First-principles data

BaRhO2 (Cmcm) | DFT (r2SCAN) | E above hull: 7 meV/atom | E_coh: 5.18 eV atom⁻¹ | DOS at the Fermi level: 0.22 per eV per atom | unrenormalised electronic heat capacity coefficient: 2.08 mJ/(mol K²) | density ρ: 6.68 g/cm³
AuBe5 (F-43m) | DFT (r2SCAN) | E above hull: 0.0 meV/atom | E_coh: 3.83 eV atom⁻¹ | DOS at the Fermi level: 0.15 per eV per atom | unrenormalised electronic heat capacity coefficient: 2.10 mJ/(mol K²) | density ρ: 7.09 g/cm³ | formation energy per atom including spin-orbit coupling: -0.107 eV atom⁻¹